First-principles data

1. Ba2NiPdSb2 (space group P-6m2): r2SCAN+rVV10 energy above hull (E_hull) 81 meV/atom, atomisation energy per atom 4.08 eV per atom, density of states at the Fermi level 0.62 per eV per atom, unenhanced Sommerfeld coefficient γ 8.76 mJ/(mol K²), density 6.56 g/cm^3, formation enthalpy with spin-orbit coupling -0.850 eV per atom